We ran PBEsol+DMFT on monoclinic Mn-Zn-Ga compound Mn2ZnGa9 in Cm (close pair) and found that its maximum long-time d-shell magnetic moment in the paramagnetic phase is 1.706 Bohr magnetons and its instantaneous d-shell moment (maximum over sites) is 2.465 Bohr magnetons. When triclinic C12H16Cl2N4O5 in P-1 is calculated with r²SCAN+rVV10, the energy offset between the first and second valence bands is 0.01 eV. We ran r²SCAN with HSE06 band edges on a S_O center in beta-gallium sesquioxide in C2/m (site 4i at 0.16 0 0.61, in the growth that favours it most) (remark: further charges may be stable) and found that its defect formation energy with EF halfway between the VBM and CBM is 1.31 eV. We ran r²SCAN+rVV10 on a (11-22)-oriented surface of hexagonal Pd2SbPo in P-6m2 (remark: perhaps lowered by a distortion) and found that its surface formation energy is 0.77 J m-2. We ran r²SCAN on monoclinic Cu2HfTe2Se in C2/m (at 300 K) and found that its κL,a is 2.1 W/(m·K), its phonon thermal conductivity along b is 3.8 W/(m·K) and its c-axis phonon thermal conductivity kph is 1.5 W/(m·K). When Ca2Zn2GeSi in P-6m2 is calculated with r²SCAN, the avg. Bader charge (Ca) is 1.41 e, the avg. Bader charge (Zn) is -0.17 e, the avg. Bader charge (Ge) is -1.28 e and the avg. Bader charge (Si) is -1.21 e. When orthorhombic Cr-Fe-Ir compound CrFeIr2 in Pmmm is calculated with LDA, the B0 is 311 GPa. We ran PBEsol on Ca8Zn6CdIn in Cmmm and found that its formation energy per atom is -0.26 eV atom⁻¹. We ran r²SCAN+U on tetragonal magnesium cobalt fluoride MgCoF4 in I41md and found that its electric field gradient Vzz at Mg is 0.57 ×10²¹ V/m², its magnesium electric field gradient (EFG) asymmetry parameter is 0.64, its magnitude of the Mg quadrupole coupling constant is 2.76 MHz, its highest Mg NQR frequency is 0.774 MHz, its electric field gradient Vzz at Co is -9.79 ×10²¹ V/m² and its cobalt electric field gradient (EFG) asymmetry parameter is 0.02. When cubic (NH4)2NbCl6 in Fm-3m is calculated with HSE06, the largest sphere-integrated Nb moment magnitude is 0.64 Bohr magnetons. When C2H6Hg in P21/c (at 2 GPa) is calculated with r²SCAN+rVV10, the average electron effective mass is 1.00 m_e. When a random solid solution of Cd0.629Ge0.371Te in F-43m is calculated with HSE06 (remark: The cell didn't keep the structure that is given, since its atoms moved up to 1.2 Å from their sites and it was strained by 14%, so its values are those of a distorted form), the theoretical band gap Eg is 1.41 eV. When trigonal AgAlS2 (silver thioaluminate) in P3m1 (+1.5% biaxial strain in the (11-20) plane, other dimensions held) is calculated with AM05, the theoretical direct gap Eg,dir is 1.743 eV. Experiment gives unstrained AgAlS2 (chalcopyrite, I-42d) a band gap of 3.13 eV. When monoclinic nickel indium zirconium telluride NiInZrTe3 in P21/m is calculated with HSE06, the theoretical Eg^SOC is 0.00 eV. We ran r²SCAN on BaWCu2 in P-3 and found that its cell volume per atom is 24.4 Å^3/atom. We ran r²SCAN on rhombohedral Hf2PSe in R3m and found that its formation energy per atom is -1.29 eV atom⁻¹. We ran r²SCAN with HSE06 band edges on a Cl_S center in cubic bismuth rhodium sulfide BiRhS in P213 (in the growth that favours it most) (remark: further charges may be stable) and found that its formation energy at the VBM for charge state +1 is 0.15 eV and its formation energy at the VBM for charge state 0 is 1.08 eV. We ran r²SCAN on orthorhombic Sr-Ag-In compound Sr2Ag4In5 in Immm and found that its cell volume per atom is 24.4 Å^3/atom. When tetragonal ordered Mg0.5Zn0.5Se0.25Te0.75 in P-4m2 is calculated with AK13, the optical absorption threshold at 10 per micron is 3.355 eV, the reflectance at 589 nm is 16.90 %, the real part of the complex refractive index at 589 nm is 2.396, the extinction coefficient k at 589 nm is 0.000, the real part of the complex refractive index at 193 nm is 2.525 and the extinction coefficient k at 193 nm is 2.119. When cubic Y2Ru2O7 (yttrium ruthenate) in Fd-3m is calculated with r²SCAN, the mass density is 6.25 g cm⁻³, the E_compound − E_competing phases is -38 meV atom⁻¹ and the cohesive energy is 6.15 eV atom⁻¹. We ran HSE06 on monoclinic MnSbTe4 in C2/m and found that its theoretical band gap Eg is 0.00 eV. We ran HSE06 on trigonal Sn3VSe3Te5 in P3m1 and found that its largest local spin magnetic moment μ_spin is 2.184 Bohr magnetons. We ran r²SCAN on hexagonal titanium zinc selenide Ti6ZnSe2 in P-62m and found that its electric field gradient Vzz at Zn is -3.88 ×10²¹ V/m², its zinc electric field gradient (EFG) asymmetry parameter is 0.00, its magnitude of the Zn quadrupole coupling constant is 11.5 MHz, its highest Zn NQR frequency is 3.44 MHz, its electric field gradient Vzz at Se is -0.09 ×10²¹ V/m² and its selenium electric field gradient (EFG) asymmetry parameter is 0.00. We ran r²SCAN+SOC on MgCrIn5 in P4/mmm and found that its magneto-crystalline anisotropy energy density K_MCA is 0.039 MJ/m³, its magnetocrystalline anisotropy (MCA) is 0.041 meV per magnetic atom and its spin magnetisation is 0.27 T.